Calculated properties

[r2SCAN meta-GGA] RbCrF6 (space group R-3): total spin moment per formula unit = 1.00 μB
[AM05] Fe2HgCd (space group Fm-3m, No. 225) (remark: not the ground state): total moment μ_tot = 0.00 μB per formula unit